DFT results

We ran r2SCAN on In2PAs (P3m1) (remark: without LO-TO splitting) and found that its highest zone-center phonon is 305 cm⁻¹.
We ran SOGGA on In₃GaPSb₃ (Pm, no. 6) (remark: without LO-TO splitting) and found that its highest zone-center phonon is 289 cm⁻¹.
We ran r2SCAN on AgAl₂O₂(PO₄) (C2/c, no. 15) (remark: has imaginary modes; without LO-TO splitting) and found that its highest zone-center phonon is 1133 cm⁻¹.
When Co3N (P6322) (-2.25% biaxial strain in the (11-20) plane, other dimensions held) is calculated with PET-OMat-S (machine-learned potential) (remark: without LO-TO splitting), the highest zone-center phonon is 596 cm⁻¹.
When Ti6Nb2VZn3 (Cmmm) (+1.2% biaxial strain in the (001) plane) is calculated with PBEsol (remark: without LO-TO splitting), the highest zone-center phonon is 252 cm⁻¹.
We ran r2SCAN on MoIrCo₃Ni₃ (P-4m2, no. 115) (remark: doubtful; without LO-TO splitting) and found that its highest zone-center phonon is 252 cm⁻¹.
We ran PBEsol on Li₅Zn₄ (P-3m1, no. 164) (remark: without LO-TO splitting) and found that its highest zone-center phonon is 408 cm⁻¹.
We ran PBEsol on aluminum niobate (I-4m2, no. 119) (+1% biaxial strain in the (001) plane) (remark: without LO-TO splitting) and found that its highest zone-center phonon is 672 cm⁻¹.